ordered Hf0.5Zr0.5O2 [P2_1] was studied in r2SCAN, where its max. thickness-shear k² equals 2.2 %, its largest effective transverse piezoelectric coefficient of a clamped film equals 1.51 C/m2 and its highest piezoelectric harvester figure of merit equals 10.2 GPa.